DFT results

cubic BaTe(100)/cubic RbBr(100) was studied in r2SCAN+rVV10 with HSE06 band edges, where its valence band offset of BaTe with respect to RbBr equals 2.66 eV and its conduction band offset of BaTe with respect to RbBr equals -0.653 eV.
monoclinic ZrO₂(111̄)/chalcopyrite AgInTe₂(001) was studied in r2SCAN+rVV10 with HSE06 band edges, where its valence band offset of ZrO₂ with respect to AgInTe₂ equals -3.03 eV and its conduction band offset of ZrO₂ with respect to AgInTe₂ equals 1.38 eV.
orthorhombic BiVO₄(010)/B1 CdO(100) was studied in r2SCAN+rVV10 with HSE06 band edges, where its valence band offset of BiVO₄ with respect to CdO equals -1.27 eV and its conduction band offset of BiVO₄ with respect to CdO equals 1.40 eV.
cubic CdTe(100)/monoclinic Ag₂SiS₃(001) was studied in r2SCAN+rVV10 with HSE06 band edges, where its valence band offset of CdTe with respect to Ag₂SiS₃ equals 0.961 eV and its conduction band offset of CdTe with respect to Ag₂SiS₃ equals -0.255 eV.